Formula  Space group  Case  Method  Remark  Result
LaSeF  P63/mmc  -  DFT-r2SCAN  -  phonon free energy F_ph(50 K) 31 meV atom⁻¹; phonon free energy F_ph(100 K) 27 meV atom⁻¹; phonon free energy F_ph(200 K) 8 meV atom⁻¹; phonon free energy F_ph(298 K) -23 meV atom⁻¹; phonon free energy F_ph(600 K) -158 meV atom⁻¹; phonon free energy F_ph(1000 K) -397 meV atom⁻¹
BiMoO4Cl  C2/m  -  r²SCAN shifted to the HSE06 gap  -  refractive index extrapolated to infinite wavelength 2.09; high-frequency relative permittivity 4.38; 589 nm refractive index 2.16; long-wavelength birefringence 0.133; birefringence (λ = 589 nm) 0.149; Abbe's number 22
delta-Mg(BH4)2  -  n-type conduction  HSE06 + SOC  -  S at carrier concentration 1e+18 cm⁻³ and T = 300 K -431 μV K⁻¹; S at carrier concentration 1e+19 cm⁻³ and T = 300 K -238 μV K⁻¹; S at carrier concentration 1e+20 cm⁻³ and T = 300 K -83 μV K⁻¹
Ca5PdAu4  P4/mmm  -  DFT-r2SCAN  -  bulk modulus B 57 GPa
Sr2MnZn2As2O2  I4/mmm  -  DFT-r2SCAN  the magnetic order is undecided  maximum atomic magnetic moment μ_max 3.93 μ_B; magnetic polarization J 0.36 T; abs((N_↑ − N_↓)/(N_↑ + N_↓)) at E_F 36 %; energy gain of the FM state over the most stable alternative spin configuration -4 meV per magnetic atom
Zr4TiN5  I4/m  (110) face, slab thickness = 15.1 Å  DFT-PBEsol  -  surface energy γ 2.40 J/m²
V2Te2O7F2  P-1  calculated at 300 K  r²SCAN+U+rVV10  -  frequency ω at which the normalized cumulative κ_L of 100 nm grains reaches 50% 63 cm^-1; frequency ω at which the normalized cumulative κ_L of 100 nm grains reaches 90% 359 cm^-1
Fe2Ni  P-3m1  -  DFT-r2SCAN  -  average volume per atom 11.5 Å3/atom
YPd5Ga2  I4/mmm  -  DFT-r2SCAN  -  reflection dip wavelength λ_dip 540 nm; reflectance at the dip minimum 47 %
SrNiAuZn  R3m  -  DFT-PBEsol  -  min. optical phonon freq. at Γ (imag. as negative) 73.41 cm^-1
Rh2Si  Pnma  -  DFT-r2SCAN  -  Rh 4d orbital occupancy per atom 8.4; rhodium 4d band centre (filled states only, Fermi level at zero) -3.03 eV; Si 3p orbital occupancy per atom 2.6; silicon 3p band centre (filled states only, Fermi level at zero) -4.75 eV
SrZn2Y  Fm-3m  -  DFT-HSE06  -  min. optical phonon freq. at Γ (imag. as negative) 81.36 cm^-1
Sn2Ge2Se3Te  Pm  +4.5% uniaxial strain along [010], other dimensions held  r²SCAN+rVV10  -  min. optical phonon freq. at Γ (imag. as negative) 27.87 cm^-1
Ru3Al2B2  Cmmm  Al and B on each other's sites, charge: 0  DFT-r2SCAN  -  E_f (close antisite pair) 2.13 eV
LuHAt2  P63/mmc  -  DFT (LDA)  -  calculated band gap 2.35 eV
RbY(SeO3)2  Pnma  -  r²SCAN+rVV10  -  bulk modulus B 28 GPa